DFT results

When Cs2SnAsH (space group P2_1/m, No. 11) is calculated with r2SCAN+rVV10, the energy above hull (E_hull) is 1 meV/atom, the cohesion energy is 2.54 eV atom⁻¹, the theoretical density is 4.48 g/cm^3 and the heat of formation with spin-orbit effects included is -0.460 eV atom⁻¹. We ran PBEsol+SOC on TaNbN (space group P31m, No. 157) and found that its average DOS within approximately ±0.2 eV of the Fermi level is 0.376 states/eV per atom. When Ti5C4N (space group R-3m) is calculated with r2SCAN with the coupling to phonons, the r2SCAN electronic specific heat coefficient γ, including any spin-orbit correction is 6.96 mJ/(mol K²). We ran r2SCAN meta-GGA on Ba2Ti3Nb4O18 (space group P2_1/c, No. 14) and found that its formation energy is -3.19 eV atom⁻¹. We ran r2SCAN meta-GGA on Rb3Pa2UN6 (space group C2/m, No. 12) and found that its energy above hull (E_hull) is 3 meV/atom, its cohesion energy is 5.40 eV atom⁻¹, its theoretical density is 7.69 g/cm^3 and its heat of formation with spin-orbit effects included is -1.331 eV atom⁻¹. When ordered Mg2Sn0.5Ge0.5 (space group R-3m, No. 166) is calculated with r2SCAN meta-GGA, the 5s orbital population per Sn atom (occupied states) is 1.7, the centre of gravity of the occupied Sn 5s states with respect to the top of the valence band is -7.83 eV, the 5p orbital population per Sn atom (occupied states) is 4.7, the centre of gravity of the occupied Sn 5p states with respect to the top of the valence band is -2.37 eV, the 4s orbital population per Ge atom (occupied states) is 1.7 and the centre of gravity of the occupied Ge 4s states with respect to the top of the valence band is -8.87 eV. When C6H11N3O3 (space group P2_1, No. 4) is calculated with r2SCAN+rVV10, the pressure derivative of the band gap is -77.1 meV/GPa, the theoretical band gap volume deformation potential is 1.19 eV, the theoretical a_V (lowest direct gap) is 1.21 eV and the incompressibility K is 15.4 GPa. When half-Heusler ZrIrAs (at 600 kelvin) is calculated with r2SCAN meta-GGA, the frequency at 50% cumulative lattice thermal conductivity is 66 cm⁻¹ and the frequency at 90% cumulative lattice thermal conductivity is 150 cm⁻¹. We ran r2SCAN meta-GGA on LaTiRh2Al (space group I-4m2, No. 119) and found that its ε_2 at 3 eV excluding the intraband (Drude) term is 17 and its ε_2 at 5 eV excluding the intraband (Drude) term is 8.7. When an a-Be0.8Si0.2O1.2/GaN stack is calculated with r2SCAN meta-GGA (remark: a learned potential made the glass), the density of the dielectric is 2.326 g/cm^3 and the insulator ε_∞ is 2.467. When La6Ga2Sn (space group Immm, No. 71) is calculated with r2SCAN meta-GGA, the bulk elastic modulus is 37 GPa. When ZrIrPdZn (space group I-4m2) is calculated with r2SCAN meta-GGA, the bare conduction-electron plasma energy E_p is 4.82 eV, the minimum unscreened plasma energy over polarizations is 2.57 eV, the first (lowest) plasmon energy is 14.32 eV, the fraction of incident sunlight absorbed by an opaque specimen is 42 %, the T_lum (film thickness 10 nm) is 21 % and the hyperbolic window width is 0.10 eV. When cobalt at the germanium position in glassy germanium-oxygen (33.3 at.% Ge and 66.7 at.% O) (averaged over sites) is calculated with r2SCAN meta-GGA (remark: the same calculation in HSE06 failed its lab check; a learned potential made the glass), the transition level ε(+/0) measured from the VBM is 0.20 eV, the transition level ε(0/-) measured from the VBM is 2.23 eV and the transition level ε(-/2-) measured from the VBM is 4.04 eV. When a neutral Y vacancy (12-fold site) in Y2Ge (space group P31m) (27-atom cell) is calculated with r2SCAN meta-GGA, the mean radial shift ⟨Δr⟩ of the defect's first neighbours (negative if inward) is -0.068 Å and the displacement d_max of the most displaced host atom is 0.376 Å. We ran r2SCAN meta-GGA on Eu4Ir (space group I4_1/amd, No. 141) and found that its real permittivity ε′ at 633 nm is -1.9 and its dielectric loss factor ε″ at 633 nm wavelength is 11. We ran HSE06 + SOC on conduction electrons in RuMo2Se4 (space group P-1, No. 2) and found that its maximum power factor per unit relaxation time (PF/τ) for Seebeck magnitudes ≥ 100 μV/K at room temperature is 6.3 ×10¹⁰ W/(m K² s).